First-principles data

The (100) facet of RhSbTh (space group No. 216) (outermost layer a half layer of Rh, subsurface ThSb) was studied in r²SCAN+rVV10, where its surface energy equals 1.33 J/m2.